Simulation summary

Li2TaNbO6 (R3) / TPSS (remark: doubtful: it includes the strain energy of another functional's geometry) / enthalpy of mixing ΔH_mix from the R3c end members LiNbO3 and LiTaO3 2.084 meV per atom